Calculations on BCSc₄ (space group P2/m) with r²SCAN yield a ⟨dNN⟩ (B site, 6-fold coordination) of 2.385 Å.